UNa3Ge2Se6 (space group C2/m) was studied in r2SCAN+rVV10, where its average partial charge on sodium by Bader partitioning equals 0.85 e, its average partial charge on uranium by Bader partitioning equals 1.98 e, its average partial charge on germanium by Bader partitioning equals 0.79 e and its average partial charge on selenium by Bader partitioning equals -1.02 e.
Within DFT-r2SCAN, Y2RhAu3Al4 (space group P-4m2) is found to have an average partial charge on yttrium by Bader partitioning of 1.78 e, an average partial charge on rhodium by Bader partitioning of -1.79 e, an average partial charge on gold by Bader partitioning of -2.85 e and an average partial charge on aluminum by Bader partitioning of 1.69 e.
V2PdSrO8 (space group P-3m1) was studied in DFT-r2SCAN, where its average partial charge on strontium by Bader partitioning equals 1.71 e, its average partial charge on palladium by Bader partitioning equals 1.71 e, its average partial charge on vanadium by Bader partitioning equals 2.26 e and its average partial charge on oxygen by Bader partitioning equals -0.99 e.
Within DFT-r2SCAN, Nb2NdCsO7 (space group Pmc2_1) is found to have an average partial charge on cesium by Bader partitioning of 0.90 e, an average partial charge on neodymium by Bader partitioning of 2.23 e, an average partial charge on niobium by Bader partitioning of 2.82 e and an average partial charge on oxygen by Bader partitioning of -1.25 e.
Within DFT-r2SCAN, YInSi (space group Cmcm) is found to have an average partial charge on yttrium by Bader partitioning of 1.55 e, an average partial charge on indium by Bader partitioning of -0.37 e and an average partial charge on silicon by Bader partitioning of -1.18 e.
AlPdTe2 (space group R3m) was studied in r2SCAN+rVV10, where its average partial charge on palladium by Bader partitioning equals -1.07 e, its average partial charge on aluminum by Bader partitioning equals 1.93 e and its average partial charge on tellurium by Bader partitioning equals -0.43 e.
C6H2ClN3O6 (space group P2_1/c) was studied in r2SCAN+rVV10, where its average partial charge on carbon by Bader partitioning equals 0.21 e, its average partial charge on hydrogen by Bader partitioning equals 0.19 e, its average partial charge on oxygen by Bader partitioning equals -0.46 e, its average partial charge on nitrogen by Bader partitioning equals 0.41 e and its average partial charge on chlorine by Bader partitioning equals -0.11 e.
Within r2SCAN+U, FeNa2GeF6 (space group P1) is found to have an average partial charge on sodium by Bader partitioning of 0.90 e, an average partial charge on iron by Bader partitioning of 1.59 e, an average partial charge on germanium by Bader partitioning of 1.55 e and an average partial charge on fluorine by Bader partitioning of -0.82 e.